disodium selenate [Fddd, orthorhombic] was studied in HSE06 hybrid DFT, where its unit cell volume (Z = 8) equals 790.2 Å³.
Within r2SCAN+D4, LaOCl [P4/nmm] is found to have a unit cell volume (6 atoms) of 116.3 Å³.
caesium hexafluorohafnate [Fm-3m, cubic] was studied in PET-MAD-S 1.6 (machine-learned potential), where its unit cell volume (Z = 4) equals 765.0 Å³.
SrPdAs2 [Pmmm, orthorhombic] was studied in r2SCAN+rVV10, where its cell volume equals 96.12 Å³ and its number of formula units Z equals 1.
Pd3NiAu2 [P4/mmm, tetragonal] was studied in r2SCAN meta-GGA, where its unit cell volume equals 90.97 Å³ and its number of atoms in the cell equals 6.
Within GGA-PBEsol, CoZnO2 [Cm, monoclinic] is found to have a unit-cell volume of 91.76 Å³ and a number of formula units Z of 2.
nickel trihydroxide [P1, triclinic] was studied in r2SCAN+U+rVV10, where its cell volume V (14 atoms) equals 93.52 Å³ and its volume per atom equals 6.680 Å³.
Be4Nb4N7 [P63/m] was studied in r2SCAN meta-GGA, where its cell volume (Z = 4) equals 551.4 Å³.
CrAl3O6 [R3, rhombohedral] was studied in rigid-ion Morse (force field), where its unit-cell volume (hexagonal axes) equals 260.4 Å³ and its number of atoms in the cell equals 30.
Cd2Mg3ZnO6 [P1, triclinic] was studied in HSE06 hybrid DFT, where its unit cell volume equals 157.9 Å³ and its number of formula units Z equals 1.
RbK2TbV2O8 [P-3m1, trigonal] was studied in r2SCAN+rVV10, where its volume of the conventional unit cell equals 230.0 Å³ and its number of formula units Z equals 1.
Within revTPSS, CsBiGeS4 [P21/c, monoclinic] is found to have a unit cell volume of 818.2 Å³ and a number of atoms in the cell of 28.
ZrTiRu2Ir2Al2 [P-4m2] was studied in HSE06 hybrid DFT, where its volume of the conventional unit cell (8 atoms) equals 116.3 Å³ and its volume per atom equals 14.54 Å³.
hcp Ag [P63/mmc] was studied in GGA-PBEsol, where its unit cell volume (2 atoms) equals 33.39 Å³.
K2NbSbO6 [Fm-3m, cubic] was studied in GGA-PBEsol, where its cell volume V (40 atoms) equals 503.2 Å³.
Within GGA-PBE, Th2S3-type Ti2O3 [Pnma] is found to have a volume of the conventional unit cell of 184.2 Å³ and a number of atoms in the cell of 20.
Within r2SCAN meta-GGA, MgSnO3 [P4mm] is found to have a cell volume (5 atoms) of 68.30 Å³.
Within r2SCAN+rVV10, Mg3InSc4Ni2 [Amm2, orthorhombic] is found to have a conventional cell volume (Z = 2) of 392.7 Å³ and a volume per atom of 19.64 Å³.
LaPdCuZn [R3m, rhombohedral] was studied in PET-OMat-S (machine-learned potential), where its volume of the conventional unit cell (hexagonal axes) equals 244.7 Å³, its number of formula units Z equals 3 and its volume per atom equals 20.39 Å³.
Mg2HgZnSe4 [R3m, rhombohedral] was studied in GGA-PBEsol, where its cell volume (hexagonal axes, 24 atoms) equals 621.1 Å³.
Ti2S2F [I4/mmm, tetragonal] was studied in GGA-PBE, where its volume of the conventional unit cell (Z = 2) equals 152.9 Å³.
Within MACE-MPA-0 (machine-learned potential), CuLaOTe [P4/nmm] is found to have a volume of the unit cell (8 atoms) of 163.8 Å³.
LiBiSe2 [Fd-3m, cubic] was studied in r2SCAN+rVV10, where its unit cell volume (64 atoms) equals 1530 Å³.
Within SCAN+rVV10, BeMg3Te4 [Cm, monoclinic] is found to have a cell volume of 485.6 Å³, a number of formula units Z of 2 and a volume per atom of 30.35 Å³.
Within r2SCAN meta-GGA, TaMoCuPt [Pmmm, orthorhombic] is found to have a unit cell volume of 60.08 Å³ and a number of atoms in the cell of 4.
ε-elemental iron was studied in HSE06 hybrid DFT, where its cell volume V equals 19.18 Å³ and its number of atoms in the cell equals 2.
Within GGA-PBEsol, Sr2CN2F2 [P-3m1, trigonal] is found to have a volume of the conventional unit cell of 115.4 Å³ and a number of formula units Z of 1.
MoGeSi [I4mm, tetragonal] was studied in GGA-PBEsol, where its volume of the unit cell equals 84.23 Å³ and its number of formula units Z equals 2.
Within GGA-PBEsol, UPt2Si2 [I4/mmm, tetragonal] is found to have a cell volume of 164.5 Å³ and a number of formula units Z of 2.
Within r2SCAN+rVV10, CdAl4Sb4S [R3m, rhombohedral] is found to have a unit cell volume (hexagonal axes, 30 atoms) of 850.8 Å³ and a volume per atom of 28.36 Å³.
MgZrRhZn [F-43m, cubic] was studied in rSCAN, where its volume of the conventional unit cell equals 268.7 Å³ and its number of atoms in the cell equals 16.
Sr2AuNi2 [Immm, orthorhombic] was studied in PET-OMat-S (machine-learned potential), where its unit cell volume equals 220.6 Å³ and its number of formula units Z equals 2.